DFT results

HSE06 gives tetragonal LaZn₂PN₄ (space group I4̄2m) a unit cell volume (Z = 2) of 190.6 Å³.
HSE06 gives Na2YInSe4 (space group P2/m) a cell volume of 199.4 Å³, a number of atoms in the cell of 8 and a volume per atom of 24.93 Å³.